Simulation summary

AuAgBr5 (space group C2/m, monoclinic), -0.8% biaxial strain parallel to (100) by EV93 => average DOS within approximately ±0.2 eV of the Fermi level 0.277 states/eV per atom
Al3Zr (space group P4/mmm) by PBEsol => average DOS within approximately ±0.2 eV of the Fermi level 0.692 states/eV per atom, Fermi velocity averaged over the Fermi surface 4.472 10⁵ m/s
MnGaO3 (space group P63/mmc, hexagonal), cell parameters taken from NiGaO3 by LDA => average DOS within approximately ±0.2 eV of the Fermi level 0.272 states/eV per atom, spin polarisation of the electronic states near the Fermi level 98.77 %, maximum local spin moment 3.668 μ_B
Lu6AlGaN2 (space group Fm-3m, cubic), cell parameters taken from Sc6AlGaN2 by r²SCAN => average DOS within approximately ±0.2 eV of the Fermi level 0.302 states/eV per atom
AuSn2Sb (space group R-3m, rhombohedral) by SCAN+rVV10 => average DOS within approximately ±0.2 eV of the Fermi level 0.475 states/eV per atom, Fermi velocity averaged over the Fermi surface 9.487 10⁵ m/s
ZrNb2Mo (space group P4/mmm, tetragonal) by HSE06 => average DOS within approximately ±0.2 eV of the Fermi level 0.910 states/eV per atom, Fermi velocity averaged over the Fermi surface 4.641 10⁵ m/s, modulus of rigidity (Hill average) 55.32 GPa, E_VRH 148.8 GPa, c11 305.9 GPa, c12 88.39 GPa
AgInSn (space group Cm, monoclinic) by optB86b-vdW => average DOS within approximately ±0.2 eV of the Fermi level 0.400 states/eV per atom, Fermi velocity averaged over the Fermi surface 10.86 10⁵ m/s
MgZn5 (space group R32, rhombohedral) by PBEsol => average DOS within approximately ±0.2 eV of the Fermi level 0.232 states/eV per atom, intraband plasma frequency ωp (isotropic average) 7.590 eV, unscreened plasma energy in the basal plane 6.509 eV, c-axis Drude plasma frequency 9.386 eV, ⟨ρλ⟩ (orientational average) 10.68 10⁻¹⁶ Ω m², ρ0λ within the basal plane 13.37 10⁻¹⁶ Ω m²
TiMo (space group Imma, orthorhombic) by r2SCAN+SOC => average DOS within approximately ±0.2 eV of the Fermi level 1.171 states/eV per atom, Fermi velocity averaged over the Fermi surface 3.256 10⁵ m/s
BaAg2GeSi (space group I4mm, tetragonal) by LDA => average DOS within approximately ±0.2 eV of the Fermi level 0.363 states/eV per atom
Co2TiSi2 (space group I4/mmm) by PBEsol => average DOS within approximately ±0.2 eV of the Fermi level 0.539 states/eV per atom, modulus of rigidity (Hill average) 97.92 GPa, E_VRH 251.8 GPa, c11 297.7 GPa, c12 143.0 GPa, c13 131.3 GPa
PdSe (space group P63/mmc, hexagonal) by vdW-DF3-opt2 => average DOS within approximately ±0.2 eV of the Fermi level 0.493 states/eV per atom, relative energy E_rel (reference: R-3m structure) -54.18 meV per atom
Mg5Zn (space group P4/mmm), (110) surface, 6.7 Å film by HSE06 => average DOS within approximately ±0.2 eV of the Fermi level 0.418 states/eV per atom
Mg2LaAs2, thin (10-11)-oriented layer, ~10 Å thick, indexed on the ordered crystal's axes, outermost As replaced by Sb by r2SCAN-L => average DOS within approximately ±0.2 eV of the Fermi level 0.499 states/eV per atom
V5Mo4 (space group P-3m1, trigonal), cell parameters taken from Nb5Mo4 by HISS => average DOS within approximately ±0.2 eV of the Fermi level 0.848 states/eV per atom
ScPtCu2 (space group P4/mmm, tetragonal), pressurized to 10 GPa by r²SCAN => average DOS within approximately ±0.2 eV of the Fermi level 0.583 states/eV per atom, Fermi velocity averaged over the Fermi surface 4.377 10⁵ m/s
Ga2AlPSb2 (space group P3m1, trigonal), -0.75% [1-100] uniaxial strain by LDA => average DOS within approximately ±0.2 eV of the Fermi level 0.047 states/eV per atom
AlB2-type YSi2, +3.6% [1-100] uniaxial strain by HISS => average DOS within approximately ±0.2 eV of the Fermi level 0.442 states/eV per atom, Fermi velocity averaged over the Fermi surface 7.821 10⁵ m/s, stress along the uniaxial loading direction (positive for tension) -4.720 GPa
HfRu2B2 (space group I4/mmm, tetragonal), pressurized to 12 GPa by r2SCAN+SOC => average DOS within approximately ±0.2 eV of the Fermi level 0.555 states/eV per atom
ordered TiS0.5Se1.5 (space group Pm, monoclinic) by rVV10 => average DOS within approximately ±0.2 eV of the Fermi level 0.272 states/eV per atom
MoSi2-type Au2Al (space group I4/mmm), -0.8% uniaxial strain along [110] by HSE06 => average DOS within approximately ±0.2 eV of the Fermi level 0.207 states/eV per atom, Fermi velocity averaged over the Fermi surface 13.09 10⁵ m/s, strain energy 0.245 meV per atom, stress along the uniaxial loading direction (positive for tension) -0.531 GPa
TiTa2B4 (space group Immm) by LAK => average DOS within approximately ±0.2 eV of the Fermi level 0.175 states/eV per atom
Pt5NiZn4 (space group P4/mmm, tetragonal) by BEEF-vdW => average DOS within approximately ±0.2 eV of the Fermi level 0.540 states/eV per atom, spin polarisation of the electronic states near the Fermi level -39.62 %, maximum local spin moment 0.709 μ_B
Mg4RhAg (space group P4/mmm, tetragonal), pressurized to 4.5 GPa by HSE06 => average DOS within approximately ±0.2 eV of the Fermi level 0.222 states/eV per atom
MgTa2Zr (space group P4mm, tetragonal) by WC => average DOS within approximately ±0.2 eV of the Fermi level 0.948 states/eV per atom
ZrCr2Mn (space group F-43m, cubic), cell parameters taken from TiCr2Mn by PBEsol => average DOS within approximately ±0.2 eV of the Fermi level 0.609 states/eV per atom, Fermi velocity averaged over the Fermi surface 4.339 10⁵ m/s, maximum local spin moment 0.000 μ_B
YAl2Ga2 (space group I4/mmm, tetragonal) by HSE06 => average DOS within approximately ±0.2 eV of the Fermi level 0.539 states/eV per atom
TiRu2IrAl2 (space group Cmmm) by r²SCAN => average DOS within approximately ±0.2 eV of the Fermi level 0.320 states/eV per atom, intraband plasma frequency ωp (isotropic average) 4.642 eV, ⟨ρλ⟩ (orientational average) 15.33 10⁻¹⁶ Ω m²
InBi (space group P4/nmm, tetragonal), +4.5% biaxial strain parallel to (100) by PBEsol+D3(BJ) (remark: doubtful) => average DOS within approximately ±0.2 eV of the Fermi level 0.315 states/eV per atom, Fermi velocity averaged over the Fermi surface 6.251 10⁵ m/s
Co4PtAl5(110) surface (space group P4/mmm, tetragonal), 5.9 Å thick film by PBEsol => average DOS within approximately ±0.2 eV of the Fermi level 0.751 states/eV per atom, spin polarisation of the electronic states near the Fermi level -9.02 %, maximum local spin moment 0.559 μ_B
CaPtCu2 (space group R3m, rhombohedral), cell parameters taken from CaNiCu2 by r²SCAN => average DOS within approximately ±0.2 eV of the Fermi level 0.373 states/eV per atom, Fermi velocity averaged over the Fermi surface 6.184 10⁵ m/s
Au3Ni4In2 (space group C2/m, monoclinic), ε_biax = +2% in the (001) plane, all other strains zero by PBEsol => average DOS within approximately ±0.2 eV of the Fermi level 0.584 states/eV per atom, strain energy 13.23 meV per atom, mean in-plane stress σ∥ (positive = tensile) 6.816 GPa